DFT results

Formula	Symmetry	Method	Remark	Formation energy [eV/atom]
Hg2Zn3Se3Te2	#8	PBEsol	-	-0.38
Cd4MgSe5	R-3m	optB86b-vdW	doubtful: it includes the strain energy of another functional's geometry	-0.64
SrCaAuAs	#216	MACE-MPA-0 (machine-learned potential)	-	-0.95
Pb5Tc2O12	#15	r2SCAN	-	-1.42
Y3Ru3Zn	#63	r2SCAN	-	-0.35
CaAg5	P6/mmm	HSE06	doubtful: it includes the strain energy of another functional's geometry	-0.15
CaAgGa2Si	#44	LDA	doubtful: it includes the strain energy of another functional's geometry	-0.38
RbY5Po8	C2/m	r²SCAN+rVV10	-	-1.34
SmRu2B2	Fddd	r2SCAN	-	-0.61
Sc3Zr3NiTe2	#189	r2SCAN	-	-0.71
KRh(SO4)2	#12	r2SCAN	-	-1.49
GaAl14Ge	#38	r2SCAN	-	0.07
In4AlPAs4	Imm2	LDA	-	-0.26
GdVO3	#7	r²SCAN+U	-	-3.04
Bi2OF4	#11	r²SCAN+rVV10	-	-2.30
Rb2CdHf3O8	#160	r2SCAN	-	-2.92